| Formula | Space group | Method | Remark | Highest zone-center phonon [cm⁻¹] |
|---|---|---|---|---|
| Eu<sub>4</sub>MgIn<sub>3</sub> intermetallic | R-3m | PET-OMat-S (machine-learned potential) | without LO-TO splitting | 158 |
| Lu2SSe2 | Immm | DFT-LDA | without LO-TO splitting | 286 |
| Ca2IrGaN | P4/mmm | PET-OMat-S (machine-learned potential) | without LO-TO splitting | 832 |
| SrPbCu2Sb2 | P-3m1 | DFT (PBEsol) | without LO-TO splitting | 190 |
| Mn3TiO8 | P63mc | r2SCAN+U | without LO-TO splitting | 789 |
| AlMoN2 | P-3m1 | PET-OMat-S (machine-learned potential) | without LO-TO splitting | 724 |
| Ti2Nb2NiAl7 | Imm2 | PET-OMat-S (machine-learned potential) | without LO-TO splitting | 371 |
| lanthanum gold sulfide (LaAu<sub>5</sub>S<sub>4</sub>) | P-1 | r2SCAN meta-GGA | without LO-TO splitting | 358 |